Computed values

When USmBa$_2$O$_6$ (space group I4/m, #87) is calculated with r2SCAN+U, the NN U–O separation is 2.16 Å, the NN Sm–O separation is 2.31 Å and the NN Ba–O separation is 2.79 Å. When D019 Co$_3$Mo (space group P6$_3$/mmc, #194) is calculated with PBEsol, the lowest optical phonon frequency at Γ (imaginary shown as negative) is 139.1 cm^-1. When Pb2SrCaTe4 (space group P2/m) is calculated with r2SCAN, the formation energy from the elements is -1.22 eV per atom. We ran HSE06 + SOC on free carriers (electrons) in In$_2$AgPSe$_2$ (space group I-4m2, #119) and found that its Seebeck coefficient at 900 K and a carrier concentration of 1e+18 cm⁻³ is -339 uV/K and its Seebeck coefficient at 900 K and a carrier concentration of 1e+19 cm⁻³ is -166 uV/K. We ran r2SCAN on Ga$_2$Ir$_2$ScLa (space group P-3m1, #164) and found that its real part of the dielectric function at 633 nm is -1.7 and its imaginary relative permittivity (2nk) at 633 nm is 22. We ran r2SCAN+D3(BJ) on a 2D sheet of AgScP$_2$Se$_6$ (space group P-31c, #163) (4 layers thick) and found that its calculated E$_g$ (direct) is 1.844 eV. We ran r2SCAN on Zr5PtGa2 (space group I4/mcm) and found that its orbital-resolved DOS at E$_F$ for Zr 4d (eV⁻¹ per Zr atom) is 1.15, its orbital-resolved DOS at E$_F$ for Pt 5d (eV⁻¹ per Pt atom) is 0.20, its orbital-resolved DOS at E$_F$ for Ga 4s (eV⁻¹ per Ga atom) is 0.027 and its orbital-resolved DOS at E$_F$ for Ga 4p (eV⁻¹ per Ga atom) is 0.32. We ran r2SCAN on Sc6Ag2CO (space group Fm-3m) and found that its L* is 73, its a* (CIELAB colour) is -6, its b* (CIELAB color) is 2 and its C* is 6.